NbW4 (C2/m) by r²SCAN => states at Fermi level with spin-orbit coupling 0.35 per eV per atom, cohesive energy with spin-orbit coupling 7.39 eV/atom
AuIn₈Sn₂ (C2/m) by r²SCAN => states at Fermi level with spin-orbit coupling 0.42 per eV per atom
Ta5CrRu4 (P4/mmm) by r²SCAN => states at Fermi level with spin-orbit coupling 0.42 per eV per atom, cohesive energy with spin-orbit coupling 6.88 eV/atom
Mn3Ir (P21/m) by r²SCAN => states at Fermi level with spin-orbit coupling 0.53 per eV per atom, cohesive energy with spin-orbit coupling 4.36 eV/atom
WCrSi₄ (P4/mmm) by r²SCAN => states at Fermi level with spin-orbit coupling 0.06 per eV per atom, cohesive energy with spin-orbit coupling 5.20 eV/atom
Ni2PtSb6 (P-31m) by r²SCAN => states at Fermi level with spin-orbit coupling 0.28 per eV per atom
ScCoBi (F4̄3m) by r²SCAN => states at Fermi level with spin-orbit coupling 0.88 per eV per atom
TiFePt₂ (P4/mmm) by r²SCAN => states at Fermi level with spin-orbit coupling 0.37 per eV per atom, cohesive energy with spin-orbit coupling 5.64 eV/atom